Ac2NI3 (P-1, No. 2) by G0W0 with the Bethe-Salpeter equation (from r2SCAN) → calculated optical gap by G0W0 and the Bethe-Salpeter equation 3.95 eV, energy of the lowest direct exciton by G0W0 and the Bethe-Salpeter equation 3.99 eV, calculated binding energy of the exciton that the optical gap counts 0.43 eV
Sc2IF5 (Cmmm, No. 65) by G0W0 with the Bethe-Salpeter equation (from r2SCAN) → calculated optical gap by G0W0 and the Bethe-Salpeter equation 4.02 eV, energy of the lowest direct exciton by G0W0 and the Bethe-Salpeter equation 4.02 eV, calculated binding energy of the exciton that the optical gap counts 1.46 eV